DFT results

With r2SCAN, we obtain for Ga2PtPdCa (P4/nmm) a distance to the convex hull of 0.0 meV/atom, a cohesive energy (E_coh) of 4.39 eV atom⁻¹, an electronic DOS g(EF) of 0.53 per eV per atom, an unrenormalized Sommerfeld coefficient γ0 of 6.25 mJ/(mol K²), a density of 8.54 g/cm3 and a heat of formation with spin-orbit effects included of -0.875 eV atom⁻¹.

With PBEsol+DMFT at 600 K with a fixed double counting, we obtain for Ga2Fe3Mn6Ti6Si (P-3m1) (double counting: fixed, bands: pbesol, kelvin: 600) a DMFT magnetic-ion character of the band-edge states (lesser of the two edge values, 0 if there is no gap or a broad band defines it) of 0.00 % and an electronic heat capacity coefficient by DMFT of 175 mJ/(mol K²).

Calculations on MnZrScSi2 (C2/m) with r2SCAN yield a distance to the convex hull of 20 meV/atom, a cohesive energy (E_coh) of 5.25 eV atom⁻¹, an electronic DOS g(EF) of 0.38 per eV per atom, an unrenormalized Sommerfeld coefficient γ0 of 4.50 mJ/(mol K²) and a density of 4.87 g/cm3.

With PBEsol+DMFT, we obtain for VNiO4 (C2/m) a Sommerfeld constant of 18.498 mJ/(mol K²).

With r2SCAN, we obtain for NpLa3Ba2N6 (C2/m) a distance to the convex hull of 59 meV/atom, a cohesive energy (E_coh) of 5.36 eV atom⁻¹, an electronic DOS g(EF) of 0.39 per eV per atom, an unrenormalized Sommerfeld coefficient γ0 of 10.9 mJ/(mol K²), a density of 7.36 g/cm3 and a heat of formation with spin-orbit effects included of -1.296 eV atom⁻¹.

Calculations on Ni2VSi3 (P-4m2) with PBEsol+DMFT yield a Sommerfeld constant of 13.848 mJ/(mol K²).

With PET-MAD, harmonic, at constant volume, on a structure that the potential relaxed and DFT didn't, we obtain for SnSr3OSe4 (Pca21) a constant-volume heat capacity CV at 298 K (MLIP, harmonic approximation) of 211.5 J/(mol K).

Calculations on Heusler GaCo2Hf with PBEsol+DMFT yield a Sommerfeld constant of 25.568 mJ/(mol K²).

With r2SCAN, we obtain for In3Zr2Hf3 (Pmmm) a distance to the convex hull of 28 meV/atom, a cohesive energy (E_coh) of 4.99 eV atom⁻¹, an electronic DOS g(EF) of 0.81 per eV per atom, an unrenormalized Sommerfeld coefficient γ0 of 15.36 mJ/(mol K²), a density of 10.1 g/cm3 and a heat of formation with spin-orbit effects included of -0.285 eV atom⁻¹.

Calculations on AlZr8 (I4/mmm) with r2SCAN, harmonic, at constant volume yield a molar heat capacity at constant volume at 298 K (harmonic, r²SCAN) of 215.1 J/(mol K).

With r2SCAN, we obtain for 1:2 ordered perovskite barium magnesium tantalate (Ba3MgTa2O9) a S_vib at 50 K of 26 J/(mol K), a S_vib at 100 K of 96 J/(mol K), a S_vib at 200 K of 234 J/(mol K), a S_vib at 298 K of 345 J/(mol K), a S_vib at 600 K of 576 J/(mol K) and a S_vib at 1000 K of 760 J/(mol K).

Calculations on Ga2Au2ScLa (P-3m1) with r2SCAN yield a distance to the convex hull of 0.0 meV/atom, a cohesive energy (E_coh) of 4.28 eV atom⁻¹, an electronic DOS g(EF) of 0.34 per eV per atom, an unrenormalized Sommerfeld coefficient γ0 of 4.80 mJ/(mol K²), a density of 9.43 g/cm3 and a heat of formation with spin-orbit effects included of -0.900 eV atom⁻¹.

With r2SCAN, we obtain for Al2Zr5Sc (Pbam) a distance to the convex hull of 12 meV/atom, a cohesive energy (E_coh) of 5.25 eV atom⁻¹, an electronic DOS g(EF) of 0.86 per eV per atom, an unrenormalized Sommerfeld coefficient γ0 of 16.24 mJ/(mol K²) and a density of 5.50 g/cm3.

With r2SCAN+rVV10, we obtain for Bi3Pt4Sr2Sb (P-4m2) a distance to the convex hull of 65 meV/atom, a cohesive energy (E_coh) of 4.52 eV atom⁻¹, an electronic DOS g(EF) of 0.47 per eV per atom, an unrenormalized Sommerfeld coefficient γ0 of 11.1 mJ/(mol K²), a density of 11.41 g/cm3 and a heat of formation with spin-orbit effects included of -0.557 eV atom⁻¹.

With r2SCAN, we obtain for Mo0.79Ge0.21 metallic glass (remark: a learned potential made the glass; some cells are partly ordered) a vibrational entropy S_vib at 300 K of 3.98 k_B per atom and a ZPVE of 31.6 meV/atom.

With r2SCAN, we obtain for AuAl with Pd on 6 of 12 Au sites (remark: it fails the test of stability) a relative volume change upon formation from the pure elements of 0.923 %, an enthalpy of formation of -0.610 eV/atom and a ΔE vs. competing phases of 0.059 eV/atom.

Calculations on Al2GaLiO5 (Ima2) with a learned potential, harmonic, on a structure that the potential relaxed and DFT didn't yield an edge ratio ν_high/ν_low of the lowest-lying vibrational band gap predicted by an ML potential (1 for a gapless spectrum) of 1.04, a ZPE (MLIP) of 84.2 meV/atom and a MLIP vibrational entropy S_vib at 298 K of 129.6 J/(mol K).

With r2SCAN, we obtain for InCa3Na3P4 (P63mc) a S_vib at 50 K of 38 J/(mol K), a S_vib at 100 K of 122 J/(mol K), a S_vib at 200 K of 266 J/(mol K), a S_vib at 298 K of 365 J/(mol K), a S_vib at 600 K of 550 J/(mol K) and a S_vib at 1000 K of 689 J/(mol K).

With r2SCAN, we obtain for CuBi co-doped with Ag (2 of 12 Cu sites) and Pb (5 of 12 Bi sites) a relative volume change upon formation from the pure elements of -3.70 %, an enthalpy of formation of 0.0894 eV/atom and a ΔE vs. competing phases of 0.089 eV/atom.

With r2SCAN, we obtain for La8Co2S (C2/m) a distance to the convex hull of 107 meV/atom, a cohesive energy (E_coh) of 4.36 eV atom⁻¹, an electronic DOS g(EF) of 0.86 per eV per atom, an unrenormalized Sommerfeld coefficient γ0 of 22.3 mJ/(mol K²) and a density of 6.16 g/cm3.

With PBEsol+DMFT, we obtain for PdCrV2 (Ama2) a Sommerfeld constant of 29.572 mJ/(mol K²).

Calculations on Mg2Rh5InB2 (P4/mbm) with r2SCAN yield a distance to the convex hull of 0.0 meV/atom, a cohesive energy (E_coh) of 5.16 eV atom⁻¹, an electronic DOS g(EF) of 0.27 per eV per atom, an unrenormalized Sommerfeld coefficient γ0 of 6.4 mJ/(mol K²) and a density of 8.62 g/cm3.

Calculations on HfAg2Cs2S4 (C222) with r2SCAN+rVV10 yield a S_vib at 50 K of 78.3 J/(mol K), a S_vib at 100 K of 167.4 J/(mol K), a S_vib at 200 K of 291.6 J/(mol K), a S_vib at 298 K of 373.5 J/(mol K), a S_vib at 600 K of 524.7 J/(mol K) and a S_vib at 1000 K of 639.0 J/(mol K).

Calculations on MgTe2O5 (Pbcn) with r2SCAN yield a heat capacity at constant volume (50 K) of 30.4 J/(mol K), a heat capacity at constant volume (100 K) of 72.8 J/(mol K), a heat capacity at constant volume (200 K) of 127.2 J/(mol K), a heat capacity at constant volume (298 K) of 156.0 J/(mol K), a heat capacity at constant volume (600 K) of 185.6 J/(mol K) and a heat capacity at constant volume (1000 K) of 194.4 J/(mol K).

Calculations on In2Ga3 (R-3m) with r2SCAN yield a distance to the convex hull of 87 meV/atom, a cohesive energy (E_coh) of 2.58 eV atom⁻¹, an electronic DOS g(EF) of 0.40 per eV per atom, an unrenormalized Sommerfeld coefficient γ0 of 4.65 mJ/(mol K²) and a density of 6.77 g/cm3.

With PBEsol+DMFT, we obtain for K2NiF4-type VSr2O4 (-0.75% (001) biaxial strain) a Sommerfeld constant of 31.395 mJ/(mol K²).

With r2SCAN+rVV10, we obtain for RhRb2I2Br4 (Fmmm) a distance to the convex hull of 57 meV/atom, a cohesive energy (E_coh) of 2.88 eV atom⁻¹, an electronic DOS g(EF) of 0.40 per eV per atom, an unrenormalized Sommerfeld coefficient γ0 of 8.46 mJ/(mol K²), a density of 4.80 g/cm3 and a heat of formation with spin-orbit effects included of -1.068 eV atom⁻¹.

With r2SCAN+U, we obtain for MoV3O6 (R3) a heat capacity at constant volume (50 K) of 15 J/(mol K), a heat capacity at constant volume (100 K) of 61 J/(mol K), a heat capacity at constant volume (200 K) of 145 J/(mol K), a heat capacity at constant volume (298 K) of 190 J/(mol K), a heat capacity at constant volume (600 K) of 232 J/(mol K) and a heat capacity at constant volume (1000 K) of 243 J/(mol K).

With r2SCAN, we obtain for Ni7Si2P5 (Pbcn) a distance to the convex hull of 51 meV/atom, a cohesive energy (E_coh) of 4.64 eV atom⁻¹, an electronic DOS g(EF) of 0.32 per eV per atom, an unrenormalized Sommerfeld coefficient γ0 of 10.6 mJ/(mol K²) and a density of 6.03 g/cm3.

With r2SCAN, we obtain for Re6Ac4O19 (I23) a distance to the convex hull of 0.0 meV/atom, a cohesive energy (E_coh) of 6.40 eV atom⁻¹, an electronic DOS g(EF) of 0.09 per eV per atom, an unrenormalized Sommerfeld coefficient γ0 of 6.1 mJ/(mol K²), a density of 9.97 g/cm3 and a heat of formation with spin-orbit effects included of -2.477 eV atom⁻¹.

With r2SCAN, we obtain for Zr4Ge3Si (Pm) a distance to the convex hull of 5 meV/atom, a cohesive energy (E_coh) of 5.78 eV atom⁻¹, an electronic DOS g(EF) of 0.18 per eV per atom, an unrenormalized Sommerfeld coefficient γ0 of 3.44 mJ/(mol K²) and a density of 6.85 g/cm3.

Calculations on NbFeIrGa (F-43m) with r2SCAN yield a distance to the convex hull of 72 meV/atom, a cohesive energy (E_coh) of 5.67 eV atom⁻¹, an electronic DOS g(EF) of 0.32 per eV per atom, an unrenormalized Sommerfeld coefficient γ0 of 3.00 mJ/(mol K²), a density of 11.79 g/cm3 and a heat of formation with spin-orbit effects included of -0.401 eV atom⁻¹.